Simulation summary

NpCu2Cl6 (P21/c, No. 14)
functional: r²SCAN+U+rVV10
magnetization M: 0.33 Bohr magnetons per atom

VSe2 (P63/mmc, No. 194)
functional: r²SCAN+rVV10
magnetization M: 0.00 Bohr magnetons per atom

MnAl2Ge (Cmcm)
functional: r2SCAN meta-GGA
magnetization M: 0.00 Bohr magnetons per atom

CuRh2Cr (P4/mmm, No. 123)
functional: r2SCAN meta-GGA
magnetization M: 0.00 Bohr magnetons per atom

AuAg2Mn (I-4m2, No. 119)
functional: r2SCAN meta-GGA
magnetization M: 0.00 Bohr magnetons per atom

Ti2SiN4 (P21/m, No. 11)
functional: r2SCAN meta-GGA
magnetization M: 0.00 Bohr magnetons per atom

PtS2O6F2 (P-3, No. 147)
functional: r²SCAN+rVV10
magnetization M: 0.18 Bohr magnetons per atom

RuRbF6 (R-3m, No. 166)
functional: r2SCAN meta-GGA
magnetization M: 0.00 Bohr magnetons per atom

MnSe5F (P1)
functional: rev-vdW-DF2
magnetization M: 0.68 Bohr magnetons per atom

ThLaSbS (R3m, No. 160)
functional: rev-vdW-DF2
magnetization M: 0.00 Bohr magnetons per atom

VYO3 (Imma, No. 74)
functional: r²SCAN+U
magnetization M: 0.00 Bohr magnetons per atom

Cd4Sb3As (P21, No. 4)
functional: r²SCAN+rVV10
magnetization M: 0.00 Bohr magnetons per atom

Pu2KF8 (C2/m, No. 12)
functional: r²SCAN+U
magnetization M: 0.82 Bohr magnetons per atom

Ir2Gd5 (C2/c, No. 15)
functional: r2SCAN meta-GGA
magnetization M: 0.00 Bohr magnetons per atom

V7IrO16 (Cmmm, No. 65)
functional: r²SCAN+U
magnetization M: 0.32 Bohr magnetons per atom

PuAg2NaCl6 (R-3, No. 148)
functional: r²SCAN+U
magnetization M: 0.50 Bohr magnetons per atom

Y3MnAl3Si2 (P-62m)
functional: r2SCAN meta-GGA
magnetization M: 0.00 Bohr magnetons per atom

Re2Rb3NCl10 (I4/mmm, No. 139)
functional: r²SCAN+rVV10
magnetization M: 0.00 Bohr magnetons per atom

Zn2NpO10P2 (C2/m, No. 12)
functional: r2SCAN meta-GGA
magnetization M: 0.07 Bohr magnetons per atom

AlHf6P2 (Ibam, No. 72)
functional: r²SCAN+rVV10
magnetization M: 0.00 Bohr magnetons per atom

Mo2CrNi3Si3 (Pnma)
functional: r2SCAN meta-GGA
magnetization M: 0.00 Bohr magnetons per atom

Nb7Se12 (C2/m)
functional: r²SCAN+rVV10
magnetization M: 0.00 Bohr magnetons per atom

ZnMg2N2 (I4/mmm, No. 139)
functional: r2SCAN meta-GGA
magnetization M: 0.00 Bohr magnetons per atom

SiSe2 (Fdd2, No. 43)
functional: r²SCAN+D4
magnetization M: 0.00 Bohr magnetons per atom

double perovskite IrCaBa2O6
functional: r2SCAN meta-GGA
magnetization M: 0.00 Bohr magnetons per atom

PuNi3-type Fe3Th
functional: r2SCAN meta-GGA
magnetization M: 1.63 Bohr magnetons per atom
measured: saturation moment per atom = 1.03 μB (PuNi3 type, 0 K)

Pd3Rh2 (R-3m, No. 166)
functional: r2SCAN meta-GGA
magnetization M: 0.13 Bohr magnetons per atom

Ni12SiAs3 (P4/mmm, No. 123)
functional: r2SCAN meta-GGA
magnetization M: 0.06 Bohr magnetons per atom

VTa2B6 (P6/mmm, No. 191)
functional: r2SCAN meta-GGA
magnetization M: 0.14 Bohr magnetons per atom

Rh2Mg3Sb4 (P1, No. 1)
functional: r²SCAN+rVV10
magnetization M: 0.00 Bohr magnetons per atom

ThCoBr (P-3m1, No. 164)
functional: r²SCAN+rVV10
magnetization M: 0.00 Bohr magnetons per atom

PtCr2WP (P4/mmm, No. 123)
functional: WC
magnetization M: 0.00 Bohr magnetons per atom